crystal & symmetry & functional & result \\
\hline
triclinic Ba$_{3}$Bi$_{2}$O$_{6}$ & P-1 & DFT-r2SCAN & volume 21.0 Å³/atom \\
monoclinic Ba$_{8}$RhPdAu$_{2}$ & P2/m & DFT-r2SCAN & D(E$_{F}$) with spin-orbit interaction 0.48 per eV per atom \\